First-principles data

- In0.59Ga0.3Ge0.11O1.555 glass: r²SCAN+rVV10 (remark: a learned potential made the glass) dens. 6.17 g cm⁻³
- WV2B2C2 [P6_3/mmc], treated as non-magnetic: r²SCAN mass per unit volume 8.77 g cm⁻³, cohesive energy (E_coh) 6.89 eV/atom, total DOS at the Fermi energy 0.432 per eV per atom
- Zn0.43Sn0.4Hf0.17O1.57 glass: r²SCAN+rVV10 (remark: a learned potential made the glass) dens. 6.92 g cm⁻³
- Y3O5 [C2]: r²SCAN mass per unit volume 4.79 g cm⁻³, signed distance to the hull of all other phases (positive above) 94 meV per atom, cohesive energy (E_coh) 6.86 eV/atom
- Al4GaAs4Sb [Imm2]: r²SCAN mass per unit volume 4.129 g cm⁻³, avg. NN distance rNN 2.487 angstrom, unit-cell parameter a 4.087 angstrom, cell parameter along the b axis 4.088 angstrom, c-axis length 28.85 angstrom, mean bond length between the Ga site and its 4 nearest neighbours 2.477 angstrom
- Sr5Ba3S8 [Amm2]: HSE mass per unit volume 3.905 g cm⁻³, avg. NN distance rNN 3.068 angstrom, unit-cell parameter a 7.502 angstrom, cell parameter along the b axis 8.508 angstrom, c-axis length 14.74 angstrom, avg. distance from Ba to its 6 NNs 3.108 angstrom
- Hg4TeSe3 [R3m]: r²SCAN+rVV10 mass per unit volume 7.97 g cm⁻³, signed distance to the hull of all other phases (positive above) 30 meV per atom, cohesive energy (E_coh) 1.90 eV/atom, total DOS at the Fermi energy 0.03 per eV per atom
- Ti6SiN4 [Cmcm]: r²SCAN mass per unit volume 5.05 g cm⁻³, signed distance to the hull of all other phases (positive above) 35 meV per atom, cohesive energy (E_coh) 6.34 eV/atom, total DOS at the Fermi energy 0.54 per eV per atom
- cubic BiAuCa: GGA-PBEsol mass per unit volume 9.24 g cm⁻³, signed distance to the hull of all other phases (positive above) -85 meV per atom, total DOS at the Fermi energy 0.11 per eV per atom
- TiHfZr2Si4 [Pm], superlattice with a 1 + 1 repeat: r²SCAN mass per unit volume 6.444 g cm⁻³, avg. NN distance rNN 2.563 angstrom, unit-cell parameter a 5.223 angstrom, cell parameter along the b axis 3.748 angstrom, c-axis length 6.860 angstrom, conventional unit cell angle β 90.44 deg
- Sn2Al3CuCa3 [P-62m]: r²SCAN mass per unit volume 4.087 g cm⁻³, avg. NN distance rNN 2.855 angstrom, unit-cell parameter a 7.266 angstrom, c-axis length 4.463 angstrom, mean bond length between the Cu site and its 9 nearest neighbours 2.819 angstrom
- GaFeTa4 [P4/mcc]: r²SCAN mass per unit volume 14.35 g cm⁻³, signed distance to the hull of all other phases (positive above) 25 meV per atom, cohesive energy (E_coh) 6.72 eV/atom, total DOS at the Fermi energy 0.63 per eV per atom